Calculated properties

| formula | symmetry | functional | abs. cross section per particle volume (small sphere in water, 400–700 nm) [μm²/μm³] | abs. cross section per particle volume (small sphere in water, 700–1350 nm) [μm²/μm³] |
|---|---|---|---|---|
| vanadium molybdenum gallium carbide (VMoGaC) | #187 | r2SCAN | 11 | 6.2 |